## Bi7LaS12 [P21/m, No. 11]
r2SCAN+rVV10 results
total spin moment: 0.00 μB/formula unit

## MnTiLaB2 [F222, No. 22]
DFT-r2SCAN results
remark: another spin order may be lower
total spin moment: 2.61 μB/formula unit

## CrBaF6 [R-3, No. 148]
vdW-DF-C09 results
remark: another spin order may be lower
total spin moment per formula unit: 2.0 μB

## CaMn2NP [Cmcm]
BEEF-vdW results
remark: other calculations of this phase find no net moment
total spin moment per formula unit: 3.01 μB

## AgCsS [Cmcm, No. 63]
r2SCAN+rVV10 results
total magnetic moment: 0.00 μB/formula unit

## Tl2MnS6 [R-3]
DFT-r2SCAN results
net magnetic moment: 0.00 μB per formula unit

## Sb2O3 [Pccn]
r2SCAN+rVV10 results
magnetic moment: 0.00 μB/formula unit

## AlCs8O4 [I4/mcm, No. 140]
DFT-r2SCAN results
magnetic moment: 0.49 μB per formula unit

## β-Fe2PO5
SCAN+rVV10 results
remark: not the ground state
total magnetization: 9.00 μB per formula unit

## Li2C2O4 [Pnnm]
DFT-HSE06 results
magnetic moment per formula unit: 0.00 μB

## Pt2Co3AgAl6 [P-3m1]
revPBE results
remark: another spin order may be lower
total magnetic moment: 1.62 μB per formula unit

## NbCsO2F2 [P31m, No. 157]
DFT-r2SCAN results
total spin moment per formula unit: 0.00 μB

## MgLiH3 [R-3, No. 148]
DFT-r2SCAN results
magnetic moment per formula unit: 0.00 μB

## lacunar spinel Nb4GaS8
vdW-DF2 results
total magnetization: 0.00 μB per formula unit

## Pu2MgK3O9 [P-3m1, No. 164]
DFT-r2SCAN results
magnetic moment: 1.00 μB/formula unit

## Y4In3Al(AsO4)8 [I-42m]
B3LYP results
magnetic moment: 0.00 μB per formula unit

## ZnCr2Ge [P4/mmm, No. 123]
DFT-r2SCAN results
magnetic moment per formula unit: 0.00 μB

## K3PdHg2 [Pnma]
DFT-r2SCAN results
total magnetic moment: 0.00 μB/formula unit

## GdSbO4 [C2/c, No. 15]
DFT-r2SCAN results
total spin moment: 0.00 μB/formula unit

## Pb18PtZr5Ti12O54 [Pm]
DFT-r2SCAN results
magnetic moment: 0.00 μB/formula unit

## Ag2TcF8 [C2/m]
r2SCAN+rVV10 results
magnetic moment: 1.00 μB per formula unit

## CrCaF5 [C2/c, No. 15]
r2SCAN+rVV10 results
total magnetization: 0.00 μB per formula unit

## CrTe2 [Fd-3m, No. 227]
DFT-PBE results
net moment: 2.60 μB/formula unit

## ZnCd4O5 [R3m, No. 160]
r2SCANh results
net moment: 0.00 μB/formula unit